We ran r2SCAN on orthorhombic FeAl3 [No. 63] and found that its formation energy is -0.17 eV per atom. In experiments on FeAl3 (C2/m), the formation enthalpy is -112.1 kJ/mol (298 K).